1T-PtS2 (No. 164), under biaxial strain of +3% in the (10-10) plane by r²SCAN+D3(BJ) -> frequency of the lowest Γ-point optical mode (negative values denote imaginary frequencies) 294.6 cm^-1
Ca4PtZn3 (Pmm2) by r2SCAN meta-GGA -> imaginary part of the dielectric constant due to interband transitions at 3 eV 4.7, imaginary part of the dielectric constant due to interband transitions at 5 eV 3.6